DFT results

EAM (force field) gives TiNi2Pt [Fm-3m] a cell volume (16 atoms) of 210.5 Å³.

r²SCAN gives Na2MgCuH6 [Fm-3m] a conventional cell volume (Z = 4) of 392.4 Å³ and a volume per atom of 9.810 Å³.

MACE-MPA-0 (machine-learned potential) predicts that Pb2BiTaO6 [P4/mmm] has a unit-cell volume of 156.3 Å³, a number of formula units Z of 1 and a volume per atom of 15.63 Å³.

PBEsol gives ScGaAlN3 [I4mm] a volume of the conventional unit cell (12 atoms) of 117.2 Å³.